Q: What does r2SCAN+rVV10 give for the (100) surface of Nb2MoO8 (Cmcm) (remark: about 1.0 eV less on a face of like energy; a learned potential puts a cut that couldn't be used 0.06 J/m² lower; the crystal distorts in a learned potential)?
A: The surface semi-local DFT ionization potential (IP) is 8.02 eV and the depth of the conduction band minimum below the vacuum level in semilocal DFT is 6.50 eV.

Task: estimate the r2SCAN+rVV10 result for the (001) surface of As1 Li1 Pt1 S2 (P21) (against: InP) (remark: about 0.8 eV less on a face of like energy).
Answer: surface semi-local DFT ionization potential (IP) 5.97 eV and depth of the conduction band minimum below the vacuum level in semilocal DFT 4.15 eV